Simulation summary

Compound, Symmetry, Case, experiment, Method, Remark, Result
GeLaMgSi, I41/amd, -, -, r2SCAN, -, average partial charge on lanthanum by Bader partitioning 1.42 e; average partial charge on magnesium by Bader partitioning 1.31 e; average partial charge on germanium by Bader partitioning -2.10 e; average partial charge on silicon by Bader partitioning -0.62 e
BMgPd2Pt, P4/mmm, -, -, r2SCAN, -, position of the highest-frequency peak in the palladium NQR spectrum 11.0 MHz; EFG Vzz (B) -0.56 ×10²¹ V/m²; EFG asymmetry (B) 0.00; modulus of the boron nuclear quadrupole coupling e²Qq/h 0.554 MHz; position of the highest-frequency peak in the boron NQR spectrum 0.277 MHz
Li2MnSe4Sn, I-4, -, -, PET-OMat-S (machine-learned potential), -, formation energy per atom -0.76 eV/atom
ScSe3Sn, Cmc21, -, -, r2SCAN+rVV10, -, unscreened intraband plasma energy 2.49 eV; minimum unscreened ħω_p over polarizations 0.45 eV; lowest plasmon energy 1.02 eV; onset of interband transitions 1.57 eV; transparency window width above the plasmon energy 0.55 eV; total solar absorptance of an opaque surface 68 %
CsK2Au3Bi2, R-3m, -, -, r2SCAN+rVV10, -, average partial charge on cesium by Bader partitioning 0.71 e; average partial charge on potassium by Bader partitioning 0.77 e; average partial charge on gold by Bader partitioning -0.51 e; average partial charge on bismuth by Bader partitioning -0.37 e
As3Mn12PTe6, Cm, -, -, r2SCAN+rVV10, -, compression modulus 33 GPa
orthorhombic black phosphorus, -, electrons in the conduction band, -, r2SCAN+SOC, "The undoped crystal's own electrons and holes change the coefficient by 10 μV/K or more up to 10¹⁹ per cm³ at 300 K, up to 10¹⁹ at 600 K and up to 10²⁰ at 900 K, and the second set's often at heavier doping and lower temperature too. Those values hang on the gap, and on giving electrons and holes the same relaxation time. r2SCAN can close a real gap. HSE06 gives these bands a gap of 0.41 eV", max. power factor/τ (T = 300 K) 13 ×10¹⁰ W/(m K² s); max. power factor/τ (T = 600 K) 40 ×10¹⁰ W/(m K² s); max. power factor/τ (T = 900 K) 72 ×10¹⁰ W/(m K² s)
V2WSiGe5, P1, -2.4% uniaxial strain along [010], -, r2SCAN, -, lattice constant a 4.757 Å; b 4.657 Å; lattice constant c 6.575 Å; mass per unit volume 8.841 g cm⁻³; average nearest-neighbor distance 2.545 Å; shortest V–neighbor distance in the first coordination shell 2.538 Å
Li2BeF4, R-3, "(10-11) surface, ending in Be over Li, from the bulk band edges", -, HSE06, -, surface ionization potential (IP) 10.19 eV
skutterudite CeP12Ru4, -, "(110)-oriented surface, top layer a half layer of P, then Ru2P2, from the bulk band edges", -, r2SCAN, -, surface electron affinity 4.66 eV
potassium lutetium double phosphate, P21/m, -, -, r2SCAN, -, n(P 3p) per atom summed over filled states 1.1; barycentre of the filled part of the P 3p band referenced to the valence band edge Ev -4.77 eV; n(O 2p) per atom summed over filled states 5.1; barycentre of the filled part of the O 2p band referenced to the valence band edge Ev -2.42 eV
Ga6La2Mn, Fm-3m, -, -, r2SCAN+SOC, -, orbital moment per Mn atom (M ∥ a) 0.011 Bohr magnetons
wurtzite magnesium telluride, -, -, "band gap = 3.49 eV (β, wurtzite, direct)", DD-RSH-CAM, -, calculated band gap 3.67 eV
IO3ScSr2, P4/nmm, -, -, r2SCAN+rVV10, -, ab-plane effective electron mass 0.47 mₑ; conduction-band effective mass along c 3.3 mₑ
CdHg2In3Sb3Se3, Cm, -, -, PBEsol, -, lowest zone-centre optic mode frequency (negative when imaginary) 23.49 cm-1
Bi4CdGa4S, Cm, "V_Bi (q = 0) (site 4 of 4), relative to the pure elements, supercell of 30 atoms", -, r2SCAN, doubtful: it includes the strain energy of another functional's geometry, formation energy 2.46 eV